Simulation summary

With r²SCAN, we obtain for RuGdO4 [Pc, No. 7] (remark: not an altermagnet) a spin polarisation of the current along its most favourable direction of 0.00 %, a max. AM spin splitting of 0.00 eV and a mean altermagnetic spin-splitting energy ⟨ΔE⟩ of 0.000 eV.